DFT results

r2SCAN meta-GGA gives rhombohedral Ti2Pd2Sn in R-3m, no. 166 a Ti 3d partial density of states at the Fermi level per eV per Ti atom of 0.75, a Pd 4d partial density of states at the Fermi level per eV per Pd atom of 0.23, a Sn 5s partial density of states at the Fermi level per eV per Sn atom of 0.010 and a Sn 5p partial density of states at the Fermi level per eV per Sn atom of 0.16. r2SCAN meta-GGA predicts that tetragonal Pd5TlAs in P4/mmm, no. 123 has an electron-phonon interaction constant λel-ph of 0.12, a share of the total EPC constant due to the three lowest-frequency phonon branches of 27 %, a superconducting critical temperature Tc of 0.00 K, a Tc^aniso of 0.00 K, a phonon-enhanced Sommerfeld coefficient of 2.7 mJ/(K² mol of formula units) and a density of states at the Fermi level for both spins of 0.15 per eV per atom. r2SCAN meta-GGA gives tetragonal HoNiSb2 in P4/nmm, no. 129 an imaginary part of the interband dielectric function at 0.5 eV of 99, an imaginary part of the interband dielectric function at 0.75 eV of 54, an imaginary part of the interband dielectric function at 1 eV of 30, an imaginary part of the interband dielectric function at 1.25 eV of 23, an imaginary part of the interband dielectric function at 1.5 eV of 14 and an imaginary part of the interband dielectric function at 2 eV of 8.4. r2SCAN+rVV10 gives triclinic Hg8Cd15MoSe16S8 in P1, no. 1 a shear modulus of 12 GPa and an elastic modulus (E) of 33 GPa.